{"compound": "Ru₄CaSi₂", "space_group": "No. 65", "method": "r²SCAN", "R(450 nm) [%]": 66, "R(550 nm) [%]": 62, "R(633 nm) [%]": 61, "R(650 nm) [%]": 61}
{"compound": "ScMgNO", "space_group": "No. 57", "method": "GGA-PBEsol", "Debye temperature derived from elastic moduli [K]": 639.6}